Computed values

crystal, symmetry, system, method, remark, result
GaSb, -, silicon–vacancy defect pair (SiSb–VSb), DFT-r2SCAN, Si_Sb–v_Sb(-2) can rearrange into a lower defect; the host may rearrange around Si_Sb–v_Sb(-2); Si_Sb–v_Sb can rearrange into a lower defect, (0/2-) defect level above the top of the valence band 0.37 eV
KLaSiS4, P21/m, "S vacancy, site 4f at 0.5 0.0 0.23", DD-RSH-CAM, "further charges may be stable; The perfect crystal gains by a distortion that a defect or a carrier set off in another calculation, so it is probably unstable at 0 K, and these numbers are for the undistorted form", (2+/0) defect level above the top of the valence band 2.31 eV; (2+/0) defect level below the bottom of the conduction band 2.01 eV
ScGa7N8, "Cm, monoclinic", magnesium atom occupying a scandium lattice site (MgSc), DD-RSH-CAM, further charges may be stable, (0/-) defect level above the top of the valence band 0.92 eV; (0/-) defect level below the bottom of the conduction band 2.84 eV
alpha-quartz SiO2, -, magnesium–potassium defect pair (Mg_Si–K_i), DFT-HSE06, the host may rearrange around Mg_Si–K_i(-3); Mg_Si–K_i(-3) may not be converged; at or just beyond a band edge in HSE06, (-/3-) defect level above the top of the valence band 7.87 eV; (-/3-) defect level below the bottom of the conduction band -0.08 eV
KPa(AsO4)2, "P-3m1, trigonal", vacancy on the oxygen sublattice (VO), DFT-HSE06, "further charges may be stable; The perfect crystal gains by a distortion that a defect or a carrier set off in another calculation, so it is probably unstable at 0 K, and these numbers are for the undistorted form", (2+/0) defect level above the top of the valence band 1.07 eV; (2+/0) defect level below the bottom of the conduction band 3.41 eV
tetradymite-type Bi2Te2Se, -, lead atom occupying a bismuth lattice site (PbBi), DFT-HSE06, -, (0/-) defect level above the top of the valence band 0.00 eV; (0/-) defect level below the bottom of the conduction band 0.71 eV
MgZn7O8, "P3m1, trigonal", lithium atom occupying a magnesium lattice site (LiMg), DD-RSH-CAM, further charges may be stable, (0/-) defect level above the top of the valence band 1.45 eV; (0/-) defect level below the bottom of the conduction band 2.93 eV
wurtzite MgTe, -, nitrogen atom occupying a tellurium lattice site (NTe), r2SCAN+rVV10 with HSE06 band edges, -, (0/-) defect level above the top of the valence band 0.63 eV; (0/-) defect level below the bottom of the conduction band 2.75 eV
4H-SiC, -, titanium–vacancy defect pair (TiSi–VC), DFT-HSE06, -, (-/2-) defect level above the top of the valence band 2.41 eV; (-/2-) defect level below the bottom of the conduction band 0.73 eV
BaTi2O5, Pnma, interstitial H, r2SCAN with HSE06 band edges, -, (+/0) defect level above the top of the valence band 3.77 eV; (+/0) defect level below the bottom of the conduction band 0.76 eV
ferroelectric orthorhombic HfO2, -, lanthanum–yttrium defect pair (LaHf–YHf), PBE0, the host may rearrange around La_Hf–Y_Hf(+2); the host may rearrange around La_Hf–Y_Hf(+1), (2+/+) defect level above the top of the valence band 0.80 eV
triclinic Ag2Mo2O7, -, "vacancy on the silver sublattice (VAg), on the 2i (0.21, 0.21, 0.23) site", r2SCAN with HSE06 band edges, further charges may be stable, (0/-) defect level above the top of the valence band 0.56 eV; (0/-) defect level below the bottom of the conduction band 2.53 eV
Cu6NbVTe8, "P-42m, tetragonal", "vacancy on the copper sublattice (v_Cu), Wyckoff 2f, x = 0.5, y = 0, z = 0.5", r2SCAN+rVV10 with HSE06 band edges, -, (0/-) defect level above the top of the valence band 0.07 eV; (0/-) defect level below the bottom of the conduction band 1.29 eV
alpha-Al2O3, -, carbon–zirconium defect pair (CO–ZrAl), PBE0, C_O–Zr_Al(-2) is lower with its parts further apart; C_O–Zr_Al(-2) has rearranged away from the named sites; the host may rearrange around C_O–Zr_Al(-2), (-/2-) defect level above the top of the valence band 7.83 eV
In2Te5(I), -, "vacancy on the tellurium sublattice (VTe), Wyck. 4a, frac. coords. 0.49 0.27 0.74", DFT-HSE06, further charges may be stable, (2+/0) defect level above the top of the valence band 0.10 eV; (2+/0) defect level below the bottom of the conduction band 1.43 eV; (0/2-) defect level above the top of the valence band 1.17 eV; (0/2-) defect level below the bottom of the conduction band 0.36 eV
CdSe, "P63mc, hexagonal", "fluorine atom occupying a selenium lattice site (FSe), Wyck. 2b, frac. coords. 1/3 2/3 0.44", DFT-HSE06, -, (+/0) defect level above the top of the valence band 1.54 eV; (+/0) defect level below the bottom of the conduction band 0.02 eV
Li2TaNbO6, R3, "O vacancy, site 9b at 0.05 0.34 0.78", DD-RSH-CAM, further charges may be stable, (2+/+) defect level above the top of the valence band 5.07 eV; (2+/+) defect level below the bottom of the conduction band 1.24 eV; (+/0) defect level above the top of the valence band 5.25 eV; (+/0) defect level below the bottom of the conduction band 1.06 eV
Ni2Sc2O7, "Fd-3m, cubic", "fluorine atom occupying an oxygen lattice site (FO), at (0.34, 0.12, 0.12), Wyckoff 48f", r2SCAN with HSE06 band edges, further charges may be stable, (+/0) defect level above the top of the valence band 1.63 eV; (+/0) defect level below the bottom of the conduction band 0.37 eV
Ba4Zr3O10, "I4/mmm, tetragonal", "potassium atom occupying a barium lattice site (KBa), crystallographic site 4e, x/a = 0, y/b = 0, z/c = 0.3", r2SCAN with HSE06 band edges, -, (0/-) defect level above the top of the valence band 0.72 eV; (0/-) defect level below the bottom of the conduction band 3.96 eV
AgCuCdGeSe4, "I-4, tetragonal", indium atom occupying a cadmium lattice site (InCd), DFT-HSE06, -, (+/0) defect level above the top of the valence band 0.81 eV; (+/0) defect level below the bottom of the conduction band 0.00 eV
2H-WSe2, "P63/mmc, hexagonal", interstitial molybdenum (Mo_i), r2SCAN+rVV10 with HSE06 band edges, further charges may be stable, (2+/+) defect level above the top of the valence band 0.80 eV; (2+/+) defect level below the bottom of the conduction band 0.70 eV; (0/-) defect level above the top of the valence band 1.19 eV; (0/-) defect level below the bottom of the conduction band 0.31 eV
argyrodite Ag7PS6, -, "cadmium atom occupying a silver lattice site (CdAg), Wyckoff position 12b at (0.02, 0.35, 0.32)", r2SCAN with HSE06 band edges, further charges may be stable, (+/-) defect level above the top of the valence band 1.87 eV; (+/-) defect level below the bottom of the conduction band 0.10 eV
cubic Sc2O3, Ia-3, Si on Sc's site next to a vacancy of Sc, DFT-r2SCAN, the host may rearrange around Si_Sc–v_Sc(+3); the host may rearrange around Si_Sc–v_Sc(+2), (3+/2+) defect level above the top of the valence band -0.04 eV
MgHg3Se4, "P-43m, cubic", interstitial hydrogen (H_i), DD-RSH-CAM, -, (+/0) defect level above the top of the valence band 1.04 eV; (+/0) defect level below the bottom of the conduction band 0.00 eV
alpha-Mg2SiO4, -, "aluminum atom occupying a magnesium lattice site (AlMg), Wyck. 4c, x/a = 0.22, y/b = 0.25, z/c = 0.49", r2SCAN with HSE06 band edges, -, (+/0) defect level above the top of the valence band 6.58 eV; (+/0) defect level below the bottom of the conduction band 0.12 eV
Rb2Se2, "P-62m, hexagonal", "oxygen atom occupying a selenium lattice site (OSe), crystallographic site 2e, x/a = 0, y/b = 0, z/c = 0.3", r2SCAN+rVV10 with HSE06 band edges, -, (+/0) defect level above the top of the valence band 0.60 eV; (+/0) defect level below the bottom of the conduction band 1.27 eV; (0/2-) defect level above the top of the valence band 1.83 eV; (0/2-) defect level below the bottom of the conduction band 0.04 eV
α-NaFeO2-type SrHfN2, -, hafnium on the strontium site (HfSr), DFT-HSE06, further charges may be stable, (2+/+) defect level above the top of the valence band 1.19 eV; (2+/+) defect level below the bottom of the conduction band 0.00 eV; (+/0) defect level above the top of the valence band 1.19 eV; (+/0) defect level below the bottom of the conduction band 0.00 eV
tilasite (CaMg(AsO4)F), -, vacancy on the arsenic sublattice (VAs), DFT-HSE06, further charges may be stable, (2+/+) defect level above the top of the valence band 1.76 eV; (2+/+) defect level below the bottom of the conduction band 4.55 eV; (+/0) defect level above the top of the valence band 3.33 eV; (+/0) defect level below the bottom of the conduction band 2.99 eV; (0/-) defect level above the top of the valence band 3.50 eV; (0/-) defect level below the bottom of the conduction band 2.81 eV
Zn3TeSe2, "Cc, monoclinic", "iron atom occupying a zinc lattice site (FeZn), Wyck. 4a, frac. coords. 0.03 0.41 0.02", r2SCAN+rVV10 with HSE06 band edges, -, (+/0) defect level above the top of the valence band 0.56 eV; (+/0) defect level below the bottom of the conduction band 1.71 eV; (0/-) defect level above the top of the valence band 1.97 eV; (0/-) defect level below the bottom of the conduction band 0.30 eV
Ag2Ta4O11, "R-3c, rhombohedral", tantalum on the silver site (TaAg), DD-RSH-CAM, -, (4+/3+) defect level above the top of the valence band 3.96 eV; (4+/3+) defect level below the bottom of the conduction band 1.14 eV; (3+/2+) defect level above the top of the valence band 4.84 eV; (3+/2+) defect level below the bottom of the conduction band 0.26 eV
GaN, -, oxygen–nitrogen defect pair (O_N–N_i), DFT-HSE06, O_N–N_i(-2) has rearranged away from the named sites, (0/2-) defect level above the top of the valence band 2.81 eV; (0/2-) defect level below the bottom of the conduction band 0.38 eV
Mg3WN4, "Pmn21, orthorhombic", "tungsten on the magnesium site (WMg), Wyckoff position 4b at (0.25, 0.33, 0.5)", r2SCAN with HSE06 band edges, -, (+/0) defect level above the top of the valence band 3.24 eV; (+/0) defect level below the bottom of the conduction band 1.59 eV; (0/-) defect level above the top of the valence band 4.13 eV; (0/-) defect level below the bottom of the conduction band 0.70 eV; (-/2-) defect level above the top of the valence band 4.22 eV; (-/2-) defect level below the bottom of the conduction band 0.60 eV